First-principles data

Hg3ZrSe2Br6 [P21/c] was studied in HSE06, where its theoretical direct gap Eg^dir equals 3.24 eV, its theoretical band gap with SOC equals 3.00 eV and its theoretical lowest direct bandgap including spin-orbit interaction equals 3.21 eV.
Within r²SCAN, NaPu2F6 [I4/mmm] is found to have an absolute local spin moment on Pu including SOC of 4.63 μ_B.
A lithium interstitial defect (Li_i) in zincblende gallium arsenide (defect formation energy minimized over growth conditions) was studied in r2SCAN with HSE06 band edges, where its formation energy at the VBM for charge state +1 equals -0.14 eV and its formation energy at the VBM for charge state 0 equals 1.20 eV.
Within PET-MAD-S 1.6 (machine-learned potential), Sn2GeSiAs4 [I-42m] is found to have a cell volume per atom of 26.1 Å³/atom.
CoPSe [P213] was studied in HSE06, where its ΔHf equals -0.47 eV per atom.
Within r2SCAN+rVV10 with HSE06 band edges, the orthorhombic W2C(101)/monoclinic CuNbO3(110) interface (remark: this method failed a lab check: a barrier's change between two metals on one substrate) is found to have a barrier height ΦBn of 0.79 eV and a barrier height ΦBp of 1.45 eV.
Sr3BiN [Pm-3m] was studied in r2SCAN+rVV10, where its shortest Sr–N distance equals 2.60 angstrom and its shortest Sr–Bi distance equals 3.68 angstrom.
Within r2SCAN+rVV10, monoclinic NbSb2(001) on pyrochlore La2Sn2O7(100) is found to have a shortest interatomic distance across the interface of 1.90 angstrom.
Within HSE06 with spin–orbit coupling, n-type carriers in La(CN2)F [Cmcm] is found to have a peak relaxation-time-normalized power factor at 300 K of 3.6 ×10¹⁰ W/(m K² s), a peak relaxation-time-normalized power factor at 600 K of 10 ×10¹⁰ W/(m K² s) and a peak relaxation-time-normalized power factor at 900 K of 18 ×10¹⁰ W/(m K² s).
Within r2SCAN+rVV10 with HSE06 band edges, the orthorhombic SrZrO3(010)/orthorhombic LaOS(201) heterointerface is found to have a valence band offset of SrZrO3 with respect to LaOS of -2.67 eV and a conduction band offset of SrZrO3 with respect to LaOS of 0.122 eV.
Within r²SCAN, Rh2AuGa2 [P4/mbm] is found to have a plasma energy ħω_p of 4.89 eV, an rms band velocity at the Fermi level of 5.66 ×10⁵ m/s, a resistivity–mean free path product (ρλ) of 12.5 ×10⁻¹⁶ Ω m², a smallest principal plasma frequency of 4.68 eV, a largest principal plasma frequency of 5.29 eV and a resistivity × MFP along the best axis of 10.1 ×10⁻¹⁶ Ω m².
Ca4Bi2O [I4/mmm] was studied in HSE06 with spin–orbit coupling, where its intrinsic Seebeck coefficient at 600 K equals 23 uV/K and its intrinsic Seebeck coefficient at 900 K equals 40 uV/K.